Computed values

According to r²SCAN, Sr4Nb2O9 (space group C2/c) has an energy above hull of 6 meV/atom, a cohesive energy of 6.22 eV/atom and a density of 5.24 g/cm³.